Computed values

| formula | symmetry | system | method | remark | result |
|---|---|---|---|---|---|
| IrBiTe | P2$_{1}$3 | - | r2SCAN | - | Ir–Te nearest-neighbor distance 2.68 Å; Bi–Ir nearest-neighbor distance 2.75 Å |
| ZnRhCoHf | F$\bar{4}$3m | - | r2SCAN | - | G-modulus 66.0 GPa; elastic modulus (E) 175 GPa; Poisson's ratio 0.32; mass density 11.7 g/cm^3; modulus of hydrostatic compression 166 GPa; A$_{U}$ 0.75 |
| C$_{12}$H$_{36}$Cl$_{2}$MoP$_{4}$ | I$\bar{4}$2m | - | r2SCAN+rVV10 | - | m*$_{h}$,∥c 36 mₑ |
| GaPd$_{2}$Pt | P4/mmm | - | PBEsol | - | lowest zone-center optical phonon frequency (negative if imaginary) 105.0 cm-1 |
| CaPtF6 | P-31c | - | r2SCAN | - | main component V$_{zz}$ of the EFG tensor at Ca -1.16 ×10²¹ V/m²; EFG asymmetry parameter η at the Ca site 0.00; abs(C$_{Q}$) for Ca 1.14 MHz; highest NQR transition frequency for Ca 0.245 MHz; main component V$_{zz}$ of the EFG tensor at F 21.5 ×10²¹ V/m²; EFG asymmetry parameter η at the F site 0.07 |
| FeMg$_{2}$BaH$_{8}$ | P$\bar{3}$m1 | - | r2SCAN | - | main component V$_{zz}$ of the EFG tensor at Ba -5.16 ×10²¹ V/m²; EFG asymmetry parameter η at the Ba site 0.00; abs(C$_{Q}$) for Ba 29.5 MHz; highest NQR transition frequency for Ba 14.7 MHz; main component V$_{zz}$ of the EFG tensor at Mg -0.43 ×10²¹ V/m²; EFG asymmetry parameter η at the Mg site 0.00 |
| ThP(100) deposited on InGaO$_{3}$(11$\bar{2}$0) | - | - | r2SCAN+rVV10 with HSE06 band edges | this method failed a lab check: a barrier's change between two metals on one substrate | E$_{c}$ − E$_{F}$ at the interface -0.42 eV; E$_{F}$ − E$_{v}$ at the interface 3.71 eV |
| InAsS$_{3}$ | Pnma | arsenic antisite on the indium site | r2SCAN+rVV10 with HSE06 band edges | further charges may be stable | luminescence band width at 300 K for capture of an electron by the defect with charge +1 0.34 eV |
| Bi$_{2}$Sc$_{3}$ | P4/m | - | r2SCAN+rVV10 | - | J$_{s}$ 0.14 T; spin polarization at the Fermi level 38 % |
| CrV2S4 | C2/m | - | r2SCAN | - | average partial charge on chromium by Bader partitioning 1.37 e; average partial charge on vanadium by Bader partitioning 1.43 e; average partial charge on sulfur by Bader partitioning -1.06 e |
| La8CoNi2Ir | P2/m | - | r2SCAN | - | density of states at the Fermi level 0.72 per eV per atom |
| Ta$_{5}$B$_{6}$ | Cmmm | - | r2SCAN | - | α$_{V}$/3 at 100 K 2.2 ppm/K; α$_{V}$/3 at 200 K 4.0 ppm/K; α$_{V}$/3 at 300 K 5.1 ppm/K; α$_{V}$/3 at 400 K 5.8 ppm/K; α$_{V}$/3 at 500 K 6.2 ppm/K; α$_{V}$/3 at 700 K 6.6 ppm/K |